## La13Zn2 intermetallic in P-1, point defect Cd_{Zn}, 1 in 4
HSE results
remark: doubtful: it includes the strain energy of another functional's geometry
energy of substitution: -0.1 eV

## Sr3CaF8 in I4/mmm, Ag substituting for Ca, 1 in 4
r²SCAN results
energy of substitution: 9.7 eV

## Y4AsSe3 in I4/mmm, P substituting for Se (site 1 of 2), 1 in 12
GGA-PBEsol results
energy of substitution: 0.1 eV

## CuMn5S8 in I-4m2, Cd substituting for Mn (4-fold site), 1 in 10
r2SCAN-L results
remark: doubtful: it includes the strain energy of another functional's geometry
energy of substitution: 0.7 eV

## Mn2RhGa in F-43m, Ge substituting for Ga, 1 in 8
r²SCAN results
remark: not the ground state; doubtful
energy of substitution: 0.4 eV

## Sn3Br2I4 in P-3m1, point defect Ag_{Sn} (next to 3 Br and 3 I), 1 in 12
rVV10 results
energy of substitution: 1.7 eV

## Pt2Bi3Te (platinum bismuth telluride) in P-3, point defect Br_{Te}, 1 in 6
r2SCAN+SOC results
remark: doubtful: it includes the strain energy of another functional's geometry
energy of substitution: 0.6 eV

## In7GaAs7Sb in Cm, Zn substituting for In (site 1 of 5), 1 in 14
r2SCAN+SOC results
remark: doubtful: it includes the strain energy of another functional's geometry
energy of substitution: 0.6 eV

## wolframite NbInO4, point defect Cd_{Nb}, 1 in 4
r2SCAN+rVV10 results
remark: doubtful: it includes the strain energy of another functional's geometry
energy of substitution: 12.0 eV

## Y2S2Se in Immm, point defect P_{S}, 1 in 14
N12 results
remark: doubtful: it includes the strain energy of another functional's geometry
energy of substitution: 3.2 eV

## Y5Pt2Ag intermetallic in Fmmm, point defect Ir_{Pt}, 1 in 8
OFR2 results
remark: doubtful: it includes the strain energy of another functional's geometry
energy of substitution: 0.5 eV

## Ag3SbS2Se2 in C2, point defect As_{S}, 1 in 8
r²SCAN results
energy of substitution: 1.2 eV

## NbWMoCu intermetallic in F-43m, point defect Pd_{Cu}, 1 in 8
optB88-vdW results
remark: doubtful: it includes the strain energy of another functional's geometry
energy of substitution: -0.5 eV

## Rb2PdSe2 (rubidium palladium selenide) in Immm, point defect Ba_{Rb}, 1 in 16
HSE results
remark: doubtful: it includes the strain energy of another functional's geometry
energy of substitution: -0.8 eV

## Rb2Cu2TiTe4 (rubidium copper titanium telluride) in C222, point defect Zn_{Cu} (site 2 of 2), 1 in 8
GGA-PBEsol results
energy of substitution: 0.5 eV

## BaNi2As2O8 in R-3, Al substituting for Ni, 1 in 8
r²SCAN results
remark: doubtful
energy of substitution: -2.9 eV

## YZr11 intermetallic in P6/mmm, point defect Hf_{Y}, 1 in 4
r²SCAN results
energy of substitution: 0.0 eV

## beta-W-type InNb3, point defect Ti_{Nb}, 1 in 24
BLYP results
remark: doubtful: it includes the strain energy of another functional's geometry
energy of substitution: -0.3 eV

## V2TiMoO8 (vanadium titanium molybdenum oxide) in Immm, point defect N_{O} (next to 1 Mo, 1 Ti and 1 V), 1 in 24
GGA-PBEsol results
energy of substitution: 2.8 eV

## TeO3, point defect Cl_{O} in a sheet, 1 in 24
r²SCAN results
remark: doubtful
energy of substitution: 2.0 eV

## ordered InP0.5As0.5 in P3m1, point defect Si_{P} (site 3 of 4), 1 in 12
r2SCAN+D4 results
energy of substitution: 1.9 eV

## YSI, point defect Cl_{S} in a sheet, 1 in 12
LDA results
remark: doubtful: it includes the strain energy of another functional's geometry
energy of substitution: 0.7 eV

## Y8CGe3Te4 in R-3m, As substituting for Ge, 1 in 6
HSE results
remark: doubtful: it includes the strain energy of another functional's geometry
energy of substitution: -1.9 eV

## Cu3Au-type Ir3Ti, point defect Mn_{Ir}, 1 in 24
GGA-PBEsol results
energy of substitution: 0.7 eV